Calculated properties

tetragonal K2MgH4 [I4/mmm, tetragonal] by r2SCAN meta-GGA -> elastic stiffness C11 51.5 GPa, elastic stiffness C12 14.0 GPa, elastic stiffness C13 11.5 GPa, elastic stiffness C33 43.9 GPa, elastic stiffness C44 15.2 GPa, elastic stiffness C66 30.3 GPa
MgGa8Al2 [P-1] by r2SCAN meta-GGA -> elastic stiffness C45 -0.7 GPa, elastic stiffness C46 -0.3 GPa, elastic stiffness C56 0.6 GPa
monoclinic LaAsP4 [P21/m, monoclinic] by r2SCAN meta-GGA -> elastic stiffness C11 82.7 GPa, elastic stiffness C12 41.2 GPa, elastic stiffness C13 39.8 GPa, elastic stiffness C22 140 GPa, elastic stiffness C23 45.9 GPa, elastic stiffness C33 112 GPa
monoclinic Sn5GeSe6 [C2/m, monoclinic] by r2SCAN+rVV10 -> elastic stiffness C46 23.4 GPa
orthorhombic CuAl2Si2O7F2 [Pnma, orthorhombic] by r2SCAN meta-GGA -> elastic stiffness C11 260 GPa, elastic stiffness C12 80.9 GPa, elastic stiffness C13 93.3 GPa, elastic stiffness C22 316 GPa, elastic stiffness C23 78.7 GPa, elastic stiffness C33 190 GPa
monoclinic Ti8C3N2 [C2/m, monoclinic] by r2SCAN meta-GGA -> elastic stiffness C11 392 GPa, elastic stiffness C12 86.8 GPa, elastic stiffness C13 85.6 GPa, elastic stiffness C22 379 GPa, elastic stiffness C23 86.8 GPa, elastic stiffness C33 344 GPa
triclinic Ca2LaCu2GaO7 [P1, triclinic] by r2SCAN meta-GGA -> elastic stiffness C24 5.5 GPa, elastic stiffness C25 0.7 GPa, elastic stiffness C26 2.2 GPa, elastic stiffness C34 2.8 GPa, elastic stiffness C35 -1.2 GPa, elastic stiffness C36 4.2 GPa
triclinic PON [P1, triclinic] by r2SCAN meta-GGA -> elastic stiffness C45 -0.2 GPa, elastic stiffness C46 -0.2 GPa, elastic stiffness C56 -0.6 GPa
monoclinic NaFeS2 [C2/m, monoclinic] by r2SCAN+rVV10 (remark: elastically unstable) -> elastic stiffness C11 42.2 GPa, elastic stiffness C12 7.9 GPa, elastic stiffness C13 13.9 GPa, elastic stiffness C22 71.6 GPa, elastic stiffness C23 8.8 GPa, elastic stiffness C33 30.2 GPa
SrPd [Pnma] by r2SCAN meta-GGA -> elastic stiffness C44 28.2 GPa, elastic stiffness C55 20.0 GPa, elastic stiffness C66 23.5 GPa
cubic PdAgZnIn [F-43m, cubic] by r2SCAN meta-GGA -> elastic stiffness C11 127 GPa, elastic stiffness C12 116 GPa, elastic stiffness C44 47.0 GPa
Sc3Al5O12 [Ia-3d] by r2SCAN meta-GGA -> elastic stiffness C11 330 GPa, elastic stiffness C12 126 GPa, elastic stiffness C44 119 GPa
trigonal Sr2Ag6In [P-3m1, trigonal] by r2SCAN meta-GGA -> elastic stiffness C11 75.2 GPa, elastic stiffness C12 42.6 GPa, elastic stiffness C13 54.2 GPa, elastic stiffness C33 75.0 GPa, elastic stiffness C44 18.4 GPa, elastic stiffness C14 9.3 GPa
monoclinic W2Pd3Pt4 [C2/m, monoclinic] by r2SCAN meta-GGA -> elastic stiffness C46 -5.8 GPa
triclinic Ba4VN4 [P-1, triclinic] by r2SCAN meta-GGA -> elastic stiffness C45 -4.5 GPa, elastic stiffness C46 -9.7 GPa, elastic stiffness C56 -4.6 GPa
C15 HfCo2 [Fd-3m, cubic] by r2SCAN meta-GGA -> elastic stiffness C11 281 GPa, elastic stiffness C12 136 GPa, elastic stiffness C44 104 GPa; vs observed: C11 256 GPa
orthorhombic Ca4AlSi3 [Pmm2, orthorhombic] by r2SCAN meta-GGA -> elastic stiffness C11 116 GPa, elastic stiffness C12 25.7 GPa, elastic stiffness C13 26.8 GPa, elastic stiffness C22 94.3 GPa, elastic stiffness C23 25.5 GPa, elastic stiffness C33 97.1 GPa
cubic Ba2FeRuO6 [Fm-3m, cubic] by r2SCAN+U -> elastic stiffness C11 252 GPa, elastic stiffness C12 116 GPa, elastic stiffness C44 107 GPa
orthorhombic VF4 [Pmna, orthorhombic] by r2SCAN+U+rVV10 -> elastic stiffness C44 10.9 GPa, elastic stiffness C55 75.0 GPa, elastic stiffness C66 4.2 GPa
rhombohedral BaSrIrSi [R3m, rhombohedral] by r2SCAN+rVV10 -> elastic stiffness C11 69.2 GPa, elastic stiffness C12 38.8 GPa, elastic stiffness C13 8.1 GPa, elastic stiffness C33 43.9 GPa, elastic stiffness C44 2.2 GPa, elastic stiffness C14 1.3 GPa
BaPdO2 [Cmcm] by r2SCAN meta-GGA -> elastic stiffness C11 79.3 GPa, elastic stiffness C12 60.4 GPa, elastic stiffness C13 49.5 GPa, elastic stiffness C22 139 GPa, elastic stiffness C23 66.9 GPa, elastic stiffness C33 187 GPa
FeNi4Ga [C2/m] by r2SCAN meta-GGA -> elastic stiffness C11 332 GPa, elastic stiffness C12 111 GPa, elastic stiffness C13 146 GPa, elastic stiffness C22 304 GPa, elastic stiffness C23 156 GPa, elastic stiffness C33 281 GPa
orthorhombic CsPbPS4 [Pnma, orthorhombic] by r2SCAN+rVV10 -> elastic stiffness C44 0.3 GPa, elastic stiffness C55 2.8 GPa, elastic stiffness C66 10.1 GPa
tetragonal HfZr2Pt9 [P4/mmm, tetragonal] by r2SCAN meta-GGA -> elastic stiffness C11 367 GPa, elastic stiffness C12 184 GPa, elastic stiffness C13 183 GPa, elastic stiffness C33 368 GPa, elastic stiffness C44 131 GPa, elastic stiffness C66 131 GPa
monoclinic La4Ir3 [C2/m, monoclinic] by r2SCAN meta-GGA -> elastic stiffness C11 78.3 GPa, elastic stiffness C12 53.4 GPa, elastic stiffness C13 44.1 GPa, elastic stiffness C22 106 GPa, elastic stiffness C23 52.3 GPa, elastic stiffness C33 98.4 GPa
monoclinic C8H4MnO4 [P2/c, monoclinic] by r2SCAN+rVV10 -> elastic stiffness C44 13.6 GPa, elastic stiffness C55 25.0 GPa, elastic stiffness C66 16.8 GPa, elastic stiffness C15 12.4 GPa, elastic stiffness C25 5.1 GPa, elastic stiffness C35 12.8 GPa
ErPtGe2 [Immm] by r2SCAN meta-GGA -> elastic stiffness C11 197 GPa, elastic stiffness C12 64.9 GPa, elastic stiffness C13 107 GPa, elastic stiffness C22 258 GPa, elastic stiffness C23 79.8 GPa, elastic stiffness C33 183 GPa
orthorhombic TiMnSi [Pnma, orthorhombic] by r2SCAN meta-GGA -> elastic stiffness C44 110 GPa, elastic stiffness C55 98.7 GPa, elastic stiffness C66 128 GPa
Ca3In2Ge4 [C2/m] by r2SCAN meta-GGA -> elastic stiffness C44 15.9 GPa, elastic stiffness C55 29.9 GPa, elastic stiffness C66 32.3 GPa, elastic stiffness C15 -2.5 GPa, elastic stiffness C25 -7.4 GPa, elastic stiffness C35 -1.1 GPa
rhombohedral Ca3UO6 [R-3, rhombohedral] by r2SCAN meta-GGA -> elastic stiffness C11 170 GPa, elastic stiffness C12 65.2 GPa, elastic stiffness C13 78.8 GPa, elastic stiffness C33 143 GPa, elastic stiffness C44 40.9 GPa, elastic stiffness C14 0.1 GPa
rhombohedral Hf2Rh3In2 [R-3m, rhombohedral] by r2SCAN meta-GGA -> elastic stiffness C11 244 GPa, elastic stiffness C12 110 GPa, elastic stiffness C13 96.5 GPa, elastic stiffness C33 239 GPa, elastic stiffness C44 48.6 GPa, elastic stiffness C14 14.7 GPa
rhombohedral DyNi3Al9 [R32, rhombohedral] by r2SCAN meta-GGA -> elastic stiffness C11 233 GPa, elastic stiffness C12 66.2 GPa, elastic stiffness C13 47.3 GPa, elastic stiffness C33 243 GPa, elastic stiffness C44 84.1 GPa, elastic stiffness C14 0.2 GPa